Computed values

The Y-Al pair (Y_Hf–Al_Hf) in polar orthorhombic HfO2 [Pca2_1, no. 29] was studied in r2SCAN meta-GGA, where its metastable acceptor ionization energy (0/-) equals 0.62 eV and its metastable (-/2-) CTL above the VBM equals 0.59 eV.